When electrons in HfV2O7 (space group Pa-3) is calculated with HSE06 + spin-orbit coupling, the Seebeck coefficient (1e+18 cm⁻³ doping, 900 K) is -722 μV K⁻¹, the Seebeck coefficient (1e+19 cm⁻³ doping, 900 K) is -523 μV K⁻¹, the Seebeck coefficient (1e+20 cm⁻³ doping, 900 K) is -327 μV K⁻¹ and the Seebeck coefficient (1e+21 cm⁻³ doping, 900 K) is -142 μV K⁻¹.
We ran HSE06 + spin-orbit coupling on holes in Bi2GeSe4 (space group R3m) and found that its Seebeck coefficient (1e+18 cm⁻³ doping, 900 K) is 3 μV K⁻¹, its Seebeck coefficient (1e+19 cm⁻³ doping, 900 K) is 12 μV K⁻¹, its Seebeck coefficient (1e+20 cm⁻³ doping, 900 K) is 83 μV K⁻¹ and its Seebeck coefficient (1e+21 cm⁻³ doping, 900 K) is 66 μV K⁻¹.
When electrons in Ca3N2 (space group C2/m) is calculated with HSE06 + spin-orbit coupling, the Seebeck coefficient (1e+18 cm⁻³ doping, 900 K) is -486 μV K⁻¹ and the Seebeck coefficient (1e+19 cm⁻³ doping, 900 K) is -292 μV K⁻¹.
We ran r2SCAN + spin-orbit coupling on holes in La2AgCuO2S2 (space group P-4m2) and found that its Seebeck coefficient (1e+18 cm⁻³ doping, 900 K) is 736 μV K⁻¹, its Seebeck coefficient (1e+19 cm⁻³ doping, 900 K) is 538 μV K⁻¹, its Seebeck coefficient (1e+20 cm⁻³ doping, 900 K) is 341 μV K⁻¹ and its Seebeck coefficient (1e+21 cm⁻³ doping, 900 K) is 156 μV K⁻¹.
We ran r2SCAN + spin-orbit coupling on electrons in PdO2 (space group Pnnm) (remark: The undoped crystal's own electrons and holes change the coefficient by 10 μV/K or more up to 10²⁰ per cm³ at 600 K and up to 10²⁰ at 900 K, and the second set's often at heavier doping and lower temperature too. Those values hang on the gap, and on giving electrons and holes the same relaxation time. r2SCAN usually makes a gap too narrow. HSE06 gives these bands a gap of 1.41 eV) and found that its Seebeck coefficient (1e+18 cm⁻³ doping, 900 K) is -83 μV K⁻¹, its Seebeck coefficient (1e+19 cm⁻³ doping, 900 K) is -100 μV K⁻¹, its Seebeck coefficient (1e+20 cm⁻³ doping, 900 K) is -233 μV K⁻¹ and its Seebeck coefficient (1e+21 cm⁻³ doping, 900 K) is -255 μV K⁻¹.
We ran HSE06 + spin-orbit coupling on conduction-band electrons in BiAs3S6 (space group P21/m) and found that its Seebeck coefficient (1e+18 cm⁻³ doping, 900 K) is -608 μV K⁻¹, its Seebeck coefficient (1e+19 cm⁻³ doping, 900 K) is -415 μV K⁻¹, its Seebeck coefficient (1e+20 cm⁻³ doping, 900 K) is -222 μV K⁻¹ and its Seebeck coefficient (1e+21 cm⁻³ doping, 900 K) is -77 μV K⁻¹.
We ran r2SCAN + spin-orbit coupling on conduction-band electrons in Ca2MgMoN4 (space group Pmn21) and found that its Seebeck coefficient (1e+18 cm⁻³ doping, 900 K) is -762 μV K⁻¹, its Seebeck coefficient (1e+19 cm⁻³ doping, 900 K) is -563 μV K⁻¹, its Seebeck coefficient (1e+20 cm⁻³ doping, 900 K) is -365 μV K⁻¹ and its Seebeck coefficient (1e+21 cm⁻³ doping, 900 K) is -173 μV K⁻¹.
We ran r2SCAN + spin-orbit coupling on holes in Sr7CaPd2O12 (space group R32) and found that its Seebeck coefficient (1e+18 cm⁻³ doping, 900 K) is 792 μV K⁻¹, its Seebeck coefficient (1e+19 cm⁻³ doping, 900 K) is 594 μV K⁻¹, its Seebeck coefficient (1e+20 cm⁻³ doping, 900 K) is 397 μV K⁻¹ and its Seebeck coefficient (1e+21 cm⁻³ doping, 900 K) is 210 μV K⁻¹.
We ran r2SCAN + spin-orbit coupling on conduction-band electrons in Ca4MgF10 (space group I4/m) and found that its Seebeck coefficient (1e+18 cm⁻³ doping, 900 K) is -563 μV K⁻¹, its Seebeck coefficient (1e+19 cm⁻³ doping, 900 K) is -366 μV K⁻¹ and its Seebeck coefficient (1e+20 cm⁻³ doping, 900 K) is -179 μV K⁻¹.
When holes in Ba5SrTe6 (space group C2/m) is calculated with HSE06 + spin-orbit coupling, the Seebeck coefficient (1e+18 cm⁻³ doping, 900 K) is 632 μV K⁻¹, the Seebeck coefficient (1e+19 cm⁻³ doping, 900 K) is 434 μV K⁻¹, the Seebeck coefficient (1e+20 cm⁻³ doping, 900 K) is 245 μV K⁻¹ and the Seebeck coefficient (1e+21 cm⁻³ doping, 900 K) is 99 μV K⁻¹.
We ran HSE06 + spin-orbit coupling on conduction-band electrons in Ruddlesden-Popper Ca3Ti2O7 and found that its Seebeck coefficient (1e+18 cm⁻³ doping, 900 K) is -683 μV K⁻¹, its Seebeck coefficient (1e+19 cm⁻³ doping, 900 K) is -485 μV K⁻¹, its Seebeck coefficient (1e+20 cm⁻³ doping, 900 K) is -287 μV K⁻¹ and its Seebeck coefficient (1e+21 cm⁻³ doping, 900 K) is -101 μV K⁻¹.
When holes in SrCaHf2O6 (space group Imm2) is calculated with HSE06 + spin-orbit coupling, the Seebeck coefficient (1e+18 cm⁻³ doping, 900 K) is 854 μV K⁻¹, the Seebeck coefficient (1e+19 cm⁻³ doping, 900 K) is 656 μV K⁻¹, the Seebeck coefficient (1e+20 cm⁻³ doping, 900 K) is 458 μV K⁻¹ and the Seebeck coefficient (1e+21 cm⁻³ doping, 900 K) is 267 μV K⁻¹.
We ran r2SCAN + spin-orbit coupling on conduction-band electrons in stannite CuZn2GaSe4 and found that its Seebeck coefficient (1e+18 cm⁻³ doping, 900 K) is -364 μV K⁻¹, its Seebeck coefficient (1e+19 cm⁻³ doping, 900 K) is -182 μV K⁻¹ and its Seebeck coefficient (1e+20 cm⁻³ doping, 900 K) is -68 μV K⁻¹.
When conduction-band electrons in BaAu2 (space group P6/mmm) is calculated with HSE06 + spin-orbit coupling, the Seebeck coefficient (1e+18 cm⁻³ doping, 900 K) is -16 μV K⁻¹, the Seebeck coefficient (1e+19 cm⁻³ doping, 900 K) is -16 μV K⁻¹, the Seebeck coefficient (1e+20 cm⁻³ doping, 900 K) is -16 μV K⁻¹ and the Seebeck coefficient (1e+21 cm⁻³ doping, 900 K) is -16 μV K⁻¹.
We ran HSE06 + spin-orbit coupling on holes in ordered Mg0.5Cd0.5SiP2 (space group I-4) and found that its Seebeck coefficient (1e+18 cm⁻³ doping, 900 K) is 771 μV K⁻¹, its Seebeck coefficient (1e+19 cm⁻³ doping, 900 K) is 572 μV K⁻¹, its Seebeck coefficient (1e+20 cm⁻³ doping, 900 K) is 376 μV K⁻¹ and its Seebeck coefficient (1e+21 cm⁻³ doping, 900 K) is 185 μV K⁻¹.
When conduction-band electrons in Ruddlesden–Popper Cs2SnI2Cl2 (space group I4/mmm) is calculated with HSE06 + spin-orbit coupling, the Seebeck coefficient (1e+18 cm⁻³ doping, 900 K) is -558 μV K⁻¹, the Seebeck coefficient (1e+19 cm⁻³ doping, 900 K) is -361 μV K⁻¹, the Seebeck coefficient (1e+20 cm⁻³ doping, 900 K) is -178 μV K⁻¹ and the Seebeck coefficient (1e+21 cm⁻³ doping, 900 K) is -77 μV K⁻¹.
We ran r2SCAN + spin-orbit coupling on conduction-band electrons in Ba2GaSbO (space group P21/m) (remark: The undoped crystal's own electrons and holes change the coefficient by 10 μV/K or more up to 10¹⁸ per cm³ at 600 K and up to 10¹⁹ at 900 K, and the second set's often at heavier doping and lower temperature too. Those values hang on the gap, and on giving electrons and holes the same relaxation time. r2SCAN usually makes a gap too narrow. HSE06 gives these bands a gap of 0.51 eV) and found that its Seebeck coefficient (1e+18 cm⁻³ doping, 900 K) is -112 μV K⁻¹, its Seebeck coefficient (1e+19 cm⁻³ doping, 900 K) is -202 μV K⁻¹, its Seebeck coefficient (1e+20 cm⁻³ doping, 900 K) is -171 μV K⁻¹ and its Seebeck coefficient (1e+21 cm⁻³ doping, 900 K) is -104 μV K⁻¹.
When conduction-band electrons in InTaO3 (space group C2/m) is calculated with HSE06 + spin-orbit coupling, the Seebeck coefficient (1e+18 cm⁻³ doping, 900 K) is -655 μV K⁻¹, the Seebeck coefficient (1e+19 cm⁻³ doping, 900 K) is -457 μV K⁻¹, the Seebeck coefficient (1e+20 cm⁻³ doping, 900 K) is -266 μV K⁻¹ and the Seebeck coefficient (1e+21 cm⁻³ doping, 900 K) is -107 μV K⁻¹.
When holes in Cu4SiP8 (space group I41/a) is calculated with HSE06 + spin-orbit coupling, the Seebeck coefficient (1e+18 cm⁻³ doping, 900 K) is 733 μV K⁻¹, the Seebeck coefficient (1e+19 cm⁻³ doping, 900 K) is 535 μV K⁻¹, the Seebeck coefficient (1e+20 cm⁻³ doping, 900 K) is 337 μV K⁻¹ and the Seebeck coefficient (1e+21 cm⁻³ doping, 900 K) is 146 μV K⁻¹.
We ran HSE06 + spin-orbit coupling on holes in Ba3Si2B6O16 (space group P-1) (remark: The holes are so heavy that they may hop rather than move in bands, which the calculation assumes) and found that its Seebeck coefficient (1e+18 cm⁻³ doping, 900 K) is 827 μV K⁻¹, its Seebeck coefficient (1e+19 cm⁻³ doping, 900 K) is 628 μV K⁻¹, its Seebeck coefficient (1e+20 cm⁻³ doping, 900 K) is 430 μV K⁻¹ and its Seebeck coefficient (1e+21 cm⁻³ doping, 900 K) is 229 μV K⁻¹.
We ran r2SCAN + spin-orbit coupling on electrons in SrLa4Al4TiO15 (space group Cmmm) and found that its Seebeck coefficient (1e+18 cm⁻³ doping, 900 K) is -774 μV K⁻¹, its Seebeck coefficient (1e+19 cm⁻³ doping, 900 K) is -575 μV K⁻¹, its Seebeck coefficient (1e+20 cm⁻³ doping, 900 K) is -377 μV K⁻¹ and its Seebeck coefficient (1e+21 cm⁻³ doping, 900 K) is -178 μV K⁻¹.
When holes in HfOs (space group Pm-3m) is calculated with r2SCAN + spin-orbit coupling (remark: The undoped crystal's own electrons and holes change the coefficient by 10 μV/K or more up to 10²¹ per cm³ at 300 K, up to 10²¹ at 600 K and up to 10²¹ at 900 K, and the second set's often at heavier doping and lower temperature too. Those values hang on the overlap, and on giving electrons and holes the same relaxation time. HSE06 gives these bands no gap), the Seebeck coefficient (1e+18 cm⁻³ doping, 900 K) is 14 μV K⁻¹, the Seebeck coefficient (1e+19 cm⁻³ doping, 900 K) is 14 μV K⁻¹, the Seebeck coefficient (1e+20 cm⁻³ doping, 900 K) is 14 μV K⁻¹ and the Seebeck coefficient (1e+21 cm⁻³ doping, 900 K) is 16 μV K⁻¹.
We ran r2SCAN + spin-orbit coupling on conduction-band electrons in 21H-SiC (space group P3m1) and found that its Seebeck coefficient (1e+18 cm⁻³ doping, 900 K) is -539 μV K⁻¹, its Seebeck coefficient (1e+19 cm⁻³ doping, 900 K) is -341 μV K⁻¹ and its Seebeck coefficient (1e+20 cm⁻³ doping, 900 K) is -153 μV K⁻¹.
When electrons in Sb2Se3 (space group R-3c) is calculated with HSE06 + spin-orbit coupling, the Seebeck coefficient (1e+18 cm⁻³ doping, 900 K) is -28 μV K⁻¹, the Seebeck coefficient (1e+19 cm⁻³ doping, 900 K) is -151 μV K⁻¹, the Seebeck coefficient (1e+20 cm⁻³ doping, 900 K) is -268 μV K⁻¹ and the Seebeck coefficient (1e+21 cm⁻³ doping, 900 K) is -108 μV K⁻¹.